DFT results

Q: What does r2SCAN+rVV10 give for Rb3TlW2S8 (P-3m1)?
A: The calculated band-gap energy is 1.9 eV.

Task: estimate the HSE06 result for GaTi5Se8 (P1).
Answer: calculated direct gap Eg^dir 0.48 eV

Task: estimate the PET-OMat-S (machine-learned potential) result for NaAgCd2In2S6 (Pm) ((1,1) superlattice).
Answer: Voigt–Reuss–Hill shear modulus 14.42 GPa, isotropic Young's modulus in the Voigt–Reuss–Hill (VRH) scheme 39.06 GPa, polycrystalline Poisson's ratio ν (Hill average) 0.354, longitudinal wave speed cL in a polycrystal 3.956 km/s, transverse acoustic velocity vT in polycrystalline form 1.878 km/s and θD^el 211.4 K

Task: estimate the PBEsol+DMFT result for ErCoZn (Imma).
Answer: max. long-lived d moment (PM state) 0.224 μB, largest instantaneous d-electron local moment 1.437 μB and effective mass enhancement 1.294

Task: estimate the r2SCAN result for Ag2CdSiS4 (I-42m).
Answer: clamped-ion dielectric permittivity ε(∞) 5.86, phonon contribution to the static permittivity 3.07, optical refractive index 2.42, Δn 0.034, normal-incidence reflectivity from ε∞ 0.173 and clamped-ion polarisability 26.3 Å³ per formula unit

Task: estimate the r2SCAN result for Ti3Cr2Si3 (P63/mcm) (remark: The state that began with all its spins parallel has lost its moments, and lies 21 meV per spin above this order in r2SCAN, which is far less than parallel spins do in the model. So its spins don't follow the model, and none of these values can be relied on).
Answer: Curie–Weiss temperature -319 K

Q: What does r2SCAN give for Mg3PdAu5Zn3 (Imm2) (+1.5% [100] uniaxial strain, lateral dimensions fixed)?
A: The mean nearest-neighbour distance is 2.723 Å, the minimum first-shell distance around Pd is 2.701 Å and the first-shell Pd bond distance (max.) is 2.773 Å.

Task: estimate the r2SCAN result for LaPdPtIn (P-6m2).
Answer: worst-axis ρ0λ 34.0 ×10⁻¹⁶ Ω m²

Task: estimate the r2SCAN with HSE06 band edges result for F on O's site in LaSbO4 (P21/c) (site 4e at 0.09 0.12 0.33).
Answer: (-/+) transition level above the valence band 3.58 eV and (-/+) transition level below the conduction band 1.38 eV

Task: estimate the r2SCAN and HSE06 result for Sr2Ru3O8 (C2/m).
Answer: clamped-ion dielectric permittivity ε(∞) 5.21, phonon contribution to the static permittivity 7.15, optical refractive index 2.28, Δn 0.643, normal-incidence reflectivity from ε∞ 0.153 and clamped-ion polarisability 25.1 Å³ per formula unit

Q: What does PET-OMAD-S (machine-learned potential) give for ordered Sn2Ge1.5Si0.5Pb (R3m)?
A: The enthalpy of formation is 0.2 eV atom⁻¹.

Q: What does r2SCAN give for NbPdPt (Imm2)?
A: The orbital-resolved DOS at EF for Nb 4d (eV⁻¹ per Nb atom) is 0.91, the orbital-resolved DOS at EF for Pd 4d (eV⁻¹ per Pd atom) is 0.26 and the orbital-resolved DOS at EF for Pt 5d (eV⁻¹ per Pt atom) is 0.29.